Calculated properties

[SevenNet-0+D3(BJ) (machine-learned potential)] Mo2Se3Te (P3m1): conventional cell volume = 127.3 Å³, number of formula units Z = 1, volume per atom = 21.21 Å³
[r²SCAN] LiScAl6 (Fm-3m, cubic): unit cell volume (Z = 4) = 533.4 Å³
[rVV10] CuAgN2C2O2 (C2/m, monoclinic): unit cell volume (16 atoms) = 236.2 Å³
[HSE] AgZn2O(BO3) (P2_1/c, monoclinic): unit cell volume (Z = 4) = 430.4 Å³
[HSE] PtNiCu2 (P4/mmm, tetragonal): conventional cell volume (4 atoms) = 49.79 Å³, volume per atom = 12.45 Å³
[r2SCAN+rVV10] BaSnSb2S6 (P2_1/c, monoclinic): cell volume V (80 atoms) = 2035 Å³
[GGA-PBEsol] TiRuIrAl (F-43m): volume of the conventional unit cell = 219.9 Å³, number of formula units Z = 4
[r²SCAN] Sc8MgC4 (C2/m, monoclinic): unit-cell volume (26 atoms) = 461.0 Å³
[HSE] Ni4In5Sn3 (P-43m, cubic): volume of the unit cell (12 atoms) = 233.7 Å³
[GGA-PBEsol] LuNi5 (P6/mmm, hexagonal): conventional cell volume = 76.49 Å³, number of formula units Z = 1, volume per atom = 12.75 Å³
[HSE] Ca2ScSe3 (C2/m, monoclinic): cell volume V (Z = 2) = 284.4 Å³, volume per atom = 23.70 Å³
[GGA-PBE] LuThMn2C2 (P4_222, tetragonal): cell volume V (12 atoms) = 197.5 Å³
[MACE-MPA-0 (machine-learned potential)] MgSbSe2I (C2/m, monoclinic): unit-cell volume (20 atoms) = 578.0 Å³, volume per atom = 28.90 Å³
[GGA-PBEsol] LuTa3O9 (Pnma, orthorhombic): cell volume = 591.1 Å³, number of formula units Z = 4
[TPSS] Ge3Si (P-4m2): unit cell volume = 90.96 Å³, number of formula units Z = 1
[GGA-PBEsol] LiTaO3 (C2/m): cell volume V = 238.8 Å³, number of formula units Z = 4
[GGA-PBEsol] Sc2TiCo2 (I4/mmm, tetragonal): unit cell volume = 158.4 Å³, number of atoms in the cell = 10, volume per atom = 15.84 Å³
[r²SCAN] Ni3Zn (Pm-3m, cubic): unit cell volume = 44.08 Å³, number of atoms in the cell = 4
[HSE] TiPb (Cmcm, orthorhombic): volume of the conventional unit cell = 173.1 Å³, number of atoms in the cell = 8
[r²SCAN] LaPdGeP (P4/nmm): volume of the conventional unit cell (8 atoms) = 172.0 Å³, volume per atom = 21.50 Å³
[GGA-PBEsol] Ir3Co4 (P-1, triclinic): volume of the unit cell (Z = 2) = 166.9 Å³, volume per atom = 11.92 Å³
[SevenNet-l3i5 (machine-learned potential)] Y4PTe3 (Pm-3m, cubic): cell volume = 222.6 Å³, number of atoms in the cell = 8
[GGA-PBEsol] CaO: cell volume V = 108.9 Å³, number of atoms in the cell = 8, volume per atom = 13.62 Å³
[r2SCAN+rVV10] AlRhS3 (P21/m): unit-cell volume = 348.0 Å³, number of formula units Z = 4
[optB88-vdW] ReSTe (P6_3mc, hexagonal): unit cell volume (Z = 2) = 129.8 Å³, volume per atom = 21.63 Å³
[PET-OMat-S+D3(BJ) (machine-learned potential)] Bi2Se3 (C2/m, monoclinic): cell volume = 283.5 Å³, number of atoms in the cell = 10
[LAK] TiVC2 (R-3m, rhombohedral): unit cell volume (hexagonal axes) = 116.3 Å³, number of atoms in the cell = 12, volume per atom = 9.695 Å³
[r²SCAN] cubic Laves phase PuAl2 (remark: not the ground state): unit cell volume (Z = 8) = 480.1 Å³
[GGA-PBEsol] In2GaAlO6 (P-6m2): volume of the conventional unit cell = 112.6 Å³, number of formula units Z = 1
[GGA-PBEsol] Ca2BiTaO6 (Pmm2, orthorhombic): volume of the conventional unit cell = 164.3 Å³, number of atoms in the cell = 10
[r2SCAN+rVV10] RbCrBr3 (P21/c): unit cell volume (Z = 4) = 594.0 Å³, volume per atom = 29.70 Å³
[GGA-PBE] GaScO3 (R-3, rhombohedral): volume of the unit cell (hexagonal axes, Z = 6) = 332.2 Å³, volume per atom = 11.07 Å³